Na3ScAl2Se6 in C2/m, monoclinic
functional: r2SCAN shifted to the HSE06 gap
calculated onset above band gap: 0.27 eV
onset of direct absorption at 10 per μm: 3.20 eV
direct absorption at 589 nm: 0.00 per μm
efficiency of an ideal solar cell 0.5 μm thick by direct absorption: 7.0 %

SrMg5Sb4 in P-3m1, trigonal
functional: r2SCAN+rVV10 shifted to the HSE06 gap
calculated onset above band gap: 1.13 eV
onset of direct absorption at 10 per μm: 2.45 eV
direct absorption at 589 nm: 3.8 per μm
efficiency of an ideal solar cell 0.5 μm thick by direct absorption: 7.7 %

CaMn2PN in Cmcm, orthorhombic
functional: r2SCAN shifted to the HSE06 gap
calculated onset above band gap: 0.16 eV
onset of direct absorption at 10 per μm: 1.40 eV
direct absorption at 589 nm: 9.4 per μm
efficiency of an ideal solar cell 0.5 μm thick by direct absorption: 28.6 %

IrSiSe in P21/c
functional: r2SCAN shifted to the HSE06 gap
calculated onset above band gap: 0.13 eV
onset of direct absorption at 10 per μm: 2.11 eV
direct absorption at 589 nm: 10 per μm
efficiency of an ideal solar cell 0.5 μm thick by direct absorption: 25.3 %

InV6Se8 in P-1, triclinic
functional: r2SCAN shifted to the HSE06 gap
calculated onset above band gap: 0.14 eV
onset of direct absorption at 10 per μm: 1.35 eV
direct absorption at 589 nm: 26 per μm
efficiency of an ideal solar cell 0.5 μm thick by direct absorption: 25.5 %

CaSn3S4 in Pm, monoclinic
functional: r2SCAN+rVV10 shifted to the HSE06 gap
calculated onset above band gap: 0.18 eV
onset of direct absorption at 10 per μm: 1.64 eV
direct absorption at 589 nm: 27 per μm
efficiency of an ideal solar cell 0.5 μm thick by direct absorption: 21.7 %

ordered MoTe1.5Se0.5 in P3m1, trigonal
functional: r2SCAN+rVV10 shifted to the HSE06 gap
calculated onset above band gap: 0.52 eV
onset of direct absorption at 10 per μm: 1.64 eV
direct absorption at 589 nm: 25 per μm
efficiency of an ideal solar cell 0.5 μm thick by direct absorption: 20.6 %

C12H8FeMoN2O4 in P21/m
functional: r2SCAN+rVV10 shifted to the HSE06 gap
calculated onset above band gap: 0.04 eV
onset of direct absorption at 10 per μm: 1.73 eV
direct absorption at 589 nm: 15 per μm
efficiency of an ideal solar cell 0.5 μm thick by direct absorption: 27.8 %